First-principles data

[r2SCAN+rVV10] monoclinic NdSe2 (No. 14) (remark: may be too low, without LO-TO splitting): maximum phonon frequency = 208 1/cm
[DFT-r2SCAN] orthorhombic BaCN2 (No. 62): effective mass of electrons = 0.70 m_0
[DFT-r2SCAN] tetragonal CoNd2BaS5(101) surface (No. 140), terminated by a half-occupied layer of S over Nd, from the bulk band edges (remark: 4f levels left out): VBM depth below vacuum = 5.61 eV
[DFT-r2SCAN] VCoRhPt (Pmmm): V/N = 13.3 Å³ per atom
[DFT-r2SCAN] orthorhombic InAuPd3 (No. 63): 4d orbital population per Pd atom (occupied states) = 9.4, occupied Pd 4d band centre relative to EF = -2.50 eV, 5d orbital population per Au atom (occupied states) = 9.7, occupied Au 5d band centre relative to EF = -4.43 eV, 5s orbital population per In atom (occupied states) = 1.2, occupied In 5s band centre relative to EF = -6.09 eV
[r2SCAN0] orthorhombic BiAlO4 (No. 65): theoretical energy band gap = 2.44 eV
[DFT (LDA)] tetragonal AlZn2Cu5(100) surface (No. 139), 5.6 Å thick (remark: doubtful): DOS near EF (about ±0.2 eV) = 0.280 states/eV per atom
[r2SCAN+rVV10 with HSE06 band edges] monolayer GeS on Pt(111) (remark: the sheet didn't stay whole; this method failed a lab check: a barrier's change between two contacts, against spectra): ΦBn = 1.185 eV, ΦBp = 1.214 eV
[DFT-r2SCAN] orthorhombic NiMnZr (No. 74): saturation magnetization = 0.69 T, electron spin polarisation at εF = -13 %
[DFT-r2SCAN] monoclinic CoMg3Y (No. 11): rigidity modulus = 17.8 GPa, Young modulus = 47.3 GPa, Poisson's coefficient ν = 0.33, ρ = 3.42 g cm⁻³, bulk modulus = 44.9 GPa, universal elastic anisotropy index = 5.0
[DFT-HSE06] amorphous In2O3, interstitial C, mean over sites (remark: this method failed its lab check; a learned potential made the glass; only 1 of 5 sites gave a value): (0/2-) level relative to the valence band maximum = 3.31 eV, (0/2-) level's depth below the conduction band minimum = -1.12 eV
[HSE06 with spin–orbit coupling] rhombohedral Zn4NaAs3 (No. 166), electron carriers: thermoelectric power at 900 K and a carrier density of 1e+18 cm⁻³ = -369 μV K⁻¹, thermoelectric power at 900 K and a carrier density of 1e+19 cm⁻³ = -446 μV K⁻¹, thermoelectric power at 900 K and a carrier density of 1e+20 cm⁻³ = -262 μV K⁻¹, thermoelectric power at 900 K and a carrier density of 1e+21 cm⁻³ = -84 μV K⁻¹
[DFT-r2SCAN] MoGa5 (P6322): zz component of the Mo electric-field-gradient tensor in its principal axis system = 1.92 ×10²¹ V/m², EFG asymmetry parameter η at the Mo site = 0.00, magnitude of the Mo quadrupole coupling constant = 1.02 MHz, frequency of the uppermost Mo NQR line = 0.307 MHz
[PET-MAD-S 1.6 (machine-learned potential)] monoclinic Hg2Rb2TeSe (No. 12): ΔEf = -0.74 eV per atom
[r2SCAN+rVV10] triclinic C20H24N2O14Rb2 (No. 2): distance to the convex hull = 116 meV/atom, cohesive energy per atom = 4.89 eV per atom, ρ = 1.92 g cm⁻³
[DFT-PBEsol] rock-salt SrO, biaxially strained by +2.4% in the (110) plane: softest optical mode frequency at q = 0 (negative if unstable) = 152.2 1/cm, average ε∞ = 3.877, orientationally averaged refractive index in the long-wavelength limit = 1.969 [measured: unstrained SrO (rock-salt, Fm-3m): refractive index = 1.87 (at 589 nm); unstrained SrO (rocksalt, Fm-3m): electronic permittivity = 3.46]
[DFT-r2SCAN] veszelyite (Cu2Zn(PO4)(OH)3·2H2O): distance to the convex hull = 8 meV/atom, cohesive energy per atom = 4.03 eV per atom, ρ = 3.44 g cm⁻³
[DFT-r2SCAN] Y2CuInS4 (Cmcm): 4d orbital population per Y atom (occupied states) = 1.8, 3d orbital population per Cu atom (occupied states) = 9.7, centroid of the occupied Cu 3d PDOS (E_VBM = 0) = -2.29 eV, 5s orbital population per In atom (occupied states) = 1.9, centroid of the occupied In 5s PDOS (E_VBM = 0) = -3.02 eV, 5p orbital population per In atom (occupied states) = 0.9
[DFT-HSE06] monoclinic FeTl2Br2F2 (No. 12): theoretical energy band gap = 3.45 eV
[HSE06 with spin–orbit coupling] cubic CdAuSb (No. 216): S (undoped, 300 K) = 4 μV K⁻¹, S (undoped, 600 K) = 6 μV K⁻¹, S (undoped, 900 K) = 7 μV K⁻¹
[r2SCAN+U] monoclinic VNbO4 (No. 12): ΔEf = -2.83 eV per atom
[r2SCAN+rVV10] orthorhombic PtOF2 (No. 29): mean atoms-in-molecules (AIM) basin volume for Pt = 11.9 Å3, mean atoms-in-molecules (AIM) basin volume for O = 9.1 Å3, mean atoms-in-molecules (AIM) basin volume for F = 12.1 Å3
[DFT-r2SCAN] tetragonal Cd3Pb2SeTe4 (No. 107), with the lattice vectors of Pb2Zn3SeTe4: average nearest-neighbor distance = 2.903 angstrom, average distance from the Cd site to its first coordination shell = 2.984 angstrom
[r2SCAN with spin–orbit coupling] orthorhombic GaFe6Ti (No. 65): upper bound on (BH)_max = 302 kJ/m³, spin magnetization = 1.58 T
[DFT (LDA)] rhombohedral Sn2ZrTe6 (No. 148): V/N = 30.3 Å³ per atom
[sX-LDA] B1 PbS: theoretical widest band gap in the vicinity of the Fermi level = 0.530 eV, theoretical electronic gap between occupied and empty levels = 0.530 eV [measured: band gap = 0.4 eV (bulk)]
[optPBE-vdW] tetragonal NbAlPb2O6 (No. 87): ΔEf = -2.40 eV per atom
[DFT-HSE06] orthorhombic Zn7CdSe2Te6 (No. 25), biaxially strained by +1.6% in the (010) plane: theoretical Eg^dir = 1.756 eV
[DFT-HSE06] tetragonal In2CuPS2 (No. 119): theoretical min. direct gap = 0.98 eV
[r2SCAN+rVV10] trigonal Sn2Zr3HfN2 (No. 156) (remark: doubtful: it includes the strain energy of another functional's geometry): ΔEf = -1.29 eV per atom
[DFT-HSE06] monoclinic NiSnS2O8(001) surface (No. 12), terminated by a half-occupied layer of Sn over O, from the bulk band edges: surface electron affinity χ = 2.05 eV
[r2SCAN+U] tetragonal In2FeO4 (No. 141): average phonon frequency of the Fe atoms = 169 1/cm, average phonon frequency of the In atoms = 178 1/cm, average phonon frequency of the O atoms = 419 1/cm